Calculated properties

DFT-r2SCAN predicts that BaPd3Ga2 (P6/mmm) has a modulus of the palladium nuclear quadrupole coupling e²Qq/h of 104 MHz, a highest zero-field quadrupole resonance frequency of the Pd nuclei of 29.7 MHz, a main component Vzz of the EFG tensor at Ga of -6.88 ×10²¹ V/m², a Ga-site field-gradient asymmetry parameter of 0.00, a modulus of the gallium nuclear quadrupole coupling e²Qq/h of 28.5 MHz and a highest zero-field quadrupole resonance frequency of the Ga nuclei of 14.2 MHz.
r2SCAN+rVV10 gives CsRb2Au3P2 (R-3m) a modulus of the rubidium nuclear quadrupole coupling e²Qq/h of 2.15 MHz, a highest zero-field quadrupole resonance frequency of the Rb nuclei of 1.07 MHz, a main component Vzz of the EFG tensor at P of -1.27 ×10²¹ V/m² and a P-site field-gradient asymmetry parameter of 0.00.